First-principles data

KAgF2 [No. 194], -1.5% equibiaxial strain in (11-20)
functional: DFT-r2SCAN
strain normal to the (11-20) plane: 2.010 %

RhCo7 [P-6m2], -2.4% biaxial strain in the (11-20) plane
functional: DFT-r2SCAN
strain normal to the (11-20) plane: 4.599 %